Simulation summary

BaInI3 [Pnma]
functional: an estimate of Ce³⁺'s light (r2SCAN+U ΔSCF and a learned potential's force constants)
estimated ΔE_Stokes(Ce³⁺): 0.08 eV
predicted full width at half maximum of each of the two Ce³⁺ emission sub-bands at 300 K: 108 meV